Simulation summary

- orthorhombic ReTaTe4 (Pmmn): rev-vdW-DF2 cell volume 309.6 Å³, number of atoms in the cell 12
- hexagonal Ir2Nb2SiGe (P-6m2): r2SCAN+SOC unit cell volume 90.65 Å³, number of formula units Z 1
- orthorhombic PtAgF6 (Cmcm): DFT-r2SCAN unit cell volume 454.1 Å³, number of formula units Z 4
- orthorhombic TiNa2Rb2Se4 (C222): BEEF-vdW unit-cell volume 642.3 Å³, number of formula units Z 2
- Zn2V2O7 (P-1): DFT-r2SCAN volume of the conventional unit cell (22 atoms) 254.8 Å³
- tetragonal Li2RbAgTe2 (P4mm): MACE-MPA-0 (machine-learned potential) unit-cell volume (6 atoms) 175.6 Å³
- trigonal Bi4Pt5Te2 (P-3m1): r2SCAN+rVV10 cell volume 256.6 Å³, number of atoms in the cell 11
- monoclinic Ti2HfSc3P6 (C2/m): DFT-HSE06 volume of the conventional unit cell 412.8 Å³, number of formula units Z 2, volume per atom 17.20 Å³
- orthorhombic BiSc8SbTe6 (Fmm2): PET-OMat-S (machine-learned potential) cell volume 1682 Å³, number of formula units Z 4, volume per atom 26.28 Å³
- GeO2 (P6422): DFT-PBE volume of the unit cell 151.5 Å³, number of formula units Z 3
- B1 potassium chloride: DFT-PBE unit-cell volume 259.9 Å³, number of atoms in the cell 8
- monoclinic strontium molybdate (SrMoO4) (P21/c): DFT-r2SCAN volume of the conventional unit cell 373.2 Å³, number of atoms in the cell 24
- orthorhombic SmCsGeSe4 (P212121): optB88-vdW unit cell volume (Z = 4) 883.4 Å³, volume per atom 31.55 Å³
- Cu (Fm-3m): DFT-PBEsol cell volume V (4 atoms) 45.40 Å³, volume per atom 11.35 Å³
- monoclinic WSnRaO6 (Pc): DFT-r2SCAN unit cell volume 1153 Å³, number of formula units Z 8, volume per atom 16.02 Å³
- orthorhombic PdBa (Cmcm): DFT-r2SCAN volume of the unit cell (8 atoms) 245.0 Å³
- tetragonal BiAg8Ca2Sb (P-4m2): DFT-r2SCAN volume of the unit cell 254.8 Å³, number of atoms in the cell 12
- tetragonal NbAcO4 (I41/a): DFT-HSE06 unit cell volume 365.5 Å³, number of formula units Z 4
- orthorhombic PbHgKCs (Ama2): PET-OMat-S (machine-learned potential) cell volume 735.1 Å³, number of formula units Z 4, volume per atom 45.94 Å³
- trigonal W6Nb7O30 (P3): r2SCAN+rVV10 unit cell volume 555.3 Å³, number of formula units Z 1, volume per atom 12.91 Å³
- orthorhombic Ir6NbTi5 (Immm): DFT-r2SCAN volume of the conventional unit cell 359.8 Å³, number of atoms in the cell 24
- monoclinic Ni4PtCo3Si4 (Pm): SevenNet-0 (machine-learned potential) volume of the conventional unit cell 136.5 Å³, number of atoms in the cell 12
- ZrVGa (I4/mmm): r2SCAN+SOC volume of the unit cell 206.0 Å³, number of atoms in the cell 12
- tetragonal AlCoRuTa (P4mm): DFT-r2SCAN volume of the unit cell (4 atoms) 55.24 Å³, volume per atom 13.81 Å³